Calculated properties

Within r2SCAN with HSE06 band edges, Hf_Lu in Lu2ZrO5 (Cmcm) (in the growth environment that most promotes this defect) is found to have an E_f(q = +1, E_F = E_VBM) of -4.48 eV.
Fm-3m Au(111) on P-3m1 TiS2(0001) was studied in r2SCAN+rVV10 (remark: this method failed a lab check: work of separation), where its interfacial work of separation equals 0.967 J/m².
La2Ag3AuSi4 (C222) (under 4.5 GPa) was studied in DFT-r2SCAN, where its softest optical mode frequency at q = 0 (negative if unstable) equals 77.98 cm⁻¹.
TlHf9TaO21 (P-1) was studied in DFT-HSE06, where its computed smallest valence-to-conduction band separation at the same k-point equals 3.98 eV.
Sr3Ni4Zn2 (C2/m) was studied in DFT-r2SCAN, where its Sr-4d N(E_F) per eV per Sr atom equals 0.37, its Ni-3d N(E_F) per eV per Ni atom equals 0.50 and its Zn-3d N(E_F) per eV per Zn atom equals 0.013.
Within DFT-r2SCAN, Co3Ni (P4/mmm) is found to have an average net Bader charge per Co atom of 0.05 e and an average net Bader charge per Ni atom of -0.15 e.
GaCrO3 (C2/c) was studied in r2SCAN+U (remark: without LO-TO splitting), where its highest Γ-point phonon frequency equals 758 cm⁻¹.
Within DFT-r2SCAN, ScTiNi2Sn2 (R3m) is found to have an a* minus b* in the CIE L*a*b* colour space of -2.9.
Within r2SCAN with HSE06 band edges, Mg_Cu in stannite-type Cu2ZnSnS4 is found to have a trap level E_t − E_v (0/+) of 1.14 eV and a donor ionization energy (0/+) of 0.02 eV.
Sr2InMoO6 (I4/mmm) was studied in r2SCAN+U, where its magnetic moment per atom equals 0.00 μ_B/atom.
Within SG4, GeSi8C (R3m) is found to have a D(E) averaged from about 0.2 eV below to about 0.2 eV above E_F of 0.099 states/eV per atom.
KGaO2 (P6_3/mmc) was studied in DFT-PBEsol, where its softest optical mode frequency at q = 0 (negative if unstable) equals 67.40 cm⁻¹, its average high-frequency dielectric constant equals 3.800, its zero-frequency electronic refractive index (directional average) equals 1.949 and its birefringence n_∥ − n_⊥ relative to the optic axis equals -0.111.